Computed values

We ran DFT (r2SCAN) on HfTaWN3 (space group P3m1) and found that its volume of the unit cell (Z = 1) is 64.54 Å³.
We ran r2SCAN+rVV10 on LiBi2Te4 (space group R-3m) and found that its cell volume (hexagonal axes, 21 atoms) is 653.7 Å³.